| compound | space group | system | method | core-level shift excluding final-state screening [eV] |
|---|---|---|---|---|
| MnPS3 | C2/m | Mn(2p) photoemission peak, reference: ferromagnetic MnP, in space group 62 | r²SCAN | -1.28 |
| GdFeO3-type YVO3 | - | O(1s) photoemission peak, reference: IrO2, in space group 136 | r²SCAN | -0.91 |